DFT results

1. HgLuYO₂ [I4mm, no. 107]: HSE06 lowest ω_opt(Γ) (< 0 if imaginary) 64.23 cm-1
2. AlW₂V₃ [P4/mmm, no. 123], neutral vanadium antisite on the aluminum site, vs. pure elements, 24 atoms/cell: r²SCAN E_f 0.70 eV